## CuGaHfTiO6 [R3]
DFT-PBE results
volume of the conventional unit cell (hexagonal axes): 331.1 Å³
number of formula units Z: 3

## Cd8 Rh1 Te12 Zn3 [P1, triclinic]
r2SCAN+rVV10 results
unit-cell volume: 773.3 Å³
number of formula units Z: 1